ErMnO3 (space group Pnma) by TASK => total magnetic moment 6.95 μB per formula unit
NiRhGa (space group No. 12) by r²SCAN => total magnetic moment 0.62 μB per formula unit
LaCF (space group No. 12) by r²SCAN => total magnetic moment 0.00 μB per formula unit
La3Fe5SiO14 (space group P3) by r²SCAN (remark: another spin order may be lower) => total magnetic moment 4.99 μB per formula unit
IrCoNiAl (space group No. 216) by PBE (remark: another spin order may be lower) => total magnetic moment 2.23 μB per formula unit
ZnAlGeAs3 (space group No. 8) by r²SCAN+rVV10 => total magnetic moment 0.00 μB per formula unit
SnTa2O6 (space group No. 15) by r²SCAN => total magnetic moment 0.00 μB per formula unit
YZr2Zn9 (space group R-3m) by r²SCAN => total magnetic moment 2.24 μB per formula unit